Si$_{3}$C$_{2}$Ge [Cm, monoclinic] | LDA | conventional cell volume: 307.9 Å³ | number of formula units Z: 4